With r²SCAN, we obtain for BaCdIn3 (space group I-4m2) a total spin moment of 0.00 μB per formula unit.
Calculations on KNiFeF6 (space group P4mm) with r²SCAN+U yield a total spin moment of 0.00 μB per formula unit.
With r²SCAN, we obtain for MnFe2CoNi2 (space group Pmmm) (remark: another spin order may be lower) a total spin moment of 12.64 μB per formula unit.
With r²SCAN+U, we obtain for LiCu3Mn5O12 (space group I212121) a total spin moment of 15.00 μB per formula unit.
With r²SCAN, we obtain for MgNi4P2 (space group P42/mnm) a total spin moment of 0.00 μB per formula unit.
With r²SCAN+U, we obtain for NaFeAs2O7 (space group C2) a total spin moment of 0.00 μB per formula unit.
With r²SCAN, we obtain for BaTl2Ga2 (space group I4/mmm) a total spin moment of 0.00 μB per formula unit.
With r²SCAN, we obtain for Ba2HfZrO6 (space group Fm-3m) a total spin moment of 0.00 μB per formula unit.